First-principles data

Task: estimate the HSE06 result for ThTaN3 (Pnma).
Answer: calculated least direct gap 1.53 eV

Q: What does HSE06 give for Pa2NpO7 (R-3m)?
A: The calculated least direct gap is 3.18 eV.